ordered WS1.5Se0.5 (P3m1, no. 156) / rev-vdW-DF2 / unit cell volume 113.1 Å³ / number of atoms in the cell 6
hcp Hf (P63/mmc) / PET-MAD-S 1.6 (machine-learned potential) / unit-cell volume (2 atoms) 45.03 Å³
TiMoRuIr5 (Pmm2, no. 25) / DFT (PBEsol) / cell volume V 112.7 Å³ / number of atoms in the cell 8
HfTi2Si3 (Cmmm, no. 65) / PET-OMAD-S (machine-learned potential) / unit cell volume (12 atoms) 183.0 Å³